* cubic Th8C (Fm-3m): r2SCAN mean atomic volume 29.6 Å^3/atom
* monoclinic EuO2H2I (P2_1/m): r2SCAN (remark: the magnetic order is undecided) site magnetic moment (max.) 6.19 μ_B, saturation magnetization 0.79 T, abs((N_↑ − N_↓)/(N_↑ + N_↓)) at EF 77 %, energy gain of the FM state over the most stable alternative spin configuration 1 meV per magnetic atom
* rock-salt MgSe (Fm-3m): PBE volumetric mass density 4.10 g/cm3, energy above the lowest-energy combination of other phases 20 meV/atom, energy of cohesion 3.30 eV/atom [measured: density 4.21 g/cm³ (rock salt); MgSe (phase not stated): cohesive energy 662 kJ/mol (heats of formation)]
* tetragonal LaCa2Ge2Si2 (P-4m2): r2SCAN formation energy from the elements -0.71 eV/atom